First-principles data

Compound & Symmetry & Method & Remark & Net magnetic moment [μB per formula unit] \\
\hline
ErHBr$_{2}$ & #194 & HSE06+D3(BJ) & another spin order may be lower & 3.0 \\
Mn$_{2}$CdO$_{4}$ & #74 & DFT-PBEsol & another spin order may be lower & 2.00 \\
CoCaSi$_{2}$O$_{6}$ & #15 & HSEsol & other calculations of this phase find no net moment & 3.0 \\
Mg$_{4}$Sb$_{2}$O$_{9}$ & #2 & DFT-r2SCAN & - & 0.00 \\
Pt3O6(NO2)(NO3) & P312 & r2SCAN+D4 & - & 0.00 \\
ErNaO$_{2}$ & #141 & r2SCAN+SOC & another spin order may be lower & 2.95 \\
ZnMgLi$_{5}$As$_{3}$ & #156 & DFT-r2SCAN & - & 0.00 \\
La$_{7}$SbO$_{12}$ & #148 & r2SCAN+rVV10 & - & 0.00 \\
SrZrN2 & R-3m & r2SCANh & - & 0.00 \\
RhNiCoCr & #47 & DFT-r2SCAN & - & 0.25 \\
C15 Fe$_{2}$Y & #227 & PBE0 & - & 3.8 \\
RuAu$_{2}$Br$_{6}$ & #15 & r2SCAN+rVV10 & - & 0.00 \\
Co$_{3}$NaO$_{2}$F$_{6}$ & #14 & DFT-r2SCAN & - & 0.00 \\
OsTlNaCl$_{6}$ & #5 & r2SCAN+rVV10 & - & 0.00 \\
CdBa$_{2}$SeO$_{6}$ & #225 & DFT-r2SCAN & - & 0.00 \\
SrPtAl2 & Cmcm & DFT-PBE & - & 0.00 \\
CsIr6Zn4As2 & P4/mmm & DFT-r2SCAN & - & 0.00 \\
NiK$_{2}$O$_{2}$ & #139 & TASK & other calculations of this phase find no net moment & 2.0 \\
rutile VO2 & P42/mnm & LDA+SOC & - & 0.9 \\
Cr$_{5}$BaS$_{8}$ & #12 & DFT-r2SCAN & - & 0.00 \\
LaPa4 & P4/nmm & DFT-r2SCAN & - & 0.00 \\
PtFe$_{2}$ & #12 & DFT (LDA) & - & 5.07 \\
SnCrTlS$_{4}$ & #6 & r2SCAN+rVV10 & - & 0.00 \\
Ag2Co2US6 & C2/m & DFT-r2SCAN & - & 2.00 \\
V$_{3}$InO$_{9}$ & #15 & DFT-r2SCAN & - & 0.00 \\
Cs2MoBr6 & P-3m1 & AM05 & another spin order may be lower & 2.00 \\
V$_{2}$ZrH$_{3}$ & #5 & DFT-r2SCAN & - & 0.00 \\
Cd$_{2}$Ce$_{3}$As$_{6}$ & #2 & DFT-r2SCAN & - & 2.96 \\
MnRh & Pm-3m & DFT (LDA) & other calculations of this phase find no net moment & 3.97 \\
SbSe & P-3m1 & r2SCAN+rVV10 & - & 0.00 \\
CrPtCs$_{4}$Se$_{4}$ & #59 & DFT-PBE & - & 0.00 \\
Zn$_{2}$PdNi & #225 & DFT-r2SCAN & - & 0.00 \\